Au2Ga2Se3S in Pm, in the unit cell of Au2Al2Se3S; DSH; computed smallest direct gap 2.640 eV
BaZnTe2O7 in Ama2, -3% biaxial strain in the (001) plane; GGA-PBEsol; computed smallest direct gap 1.929 eV
Cs2LiTlCl6 (cesium lithium thallium chloride) in Fm-3m, +1.5% biaxial strain parallel to (001); HISS; computed smallest direct gap 3.405 eV
CsAsCl6 in F-43m; HSE; computed smallest direct gap 2.554 eV; shear modulus (Hill average) 1.54 GPa; Young's modulus (Hill average) 4.15 GPa; elastic constant C11 5.63 GPa; elastic constant C12 3.90 GPa; elastic constant C44 2.27 GPa